Simulation summary

CuLuO₂ (P6₃/mmc, no. 194), at 600 K; DFT-r2SCAN; lattice thermal conductivity κL 8.8 W/mK; lattice thermal conductivity κl in the absence of isotopic disorder 8.8 W/mK; lattice thermal conductivity at a crystallite size of 100 nm 5.2 W/mK; lattice thermal diffusivity 3.3 mm²/s; heat capacity at constant volume (Cv) 2.70 MJ/(m³ K); Cv-weighted anharmonic phonon linewidth as % of frequency 3.7
IrRuF₆ (P312, no. 149), at 300 K; DFT-r2SCAN; lattice thermal conductivity (κl) along [100] 8.8 W/mK; LTC along the b-axis 8.8 W/mK; lattice thermal conductivity along the c axis 13 W/mK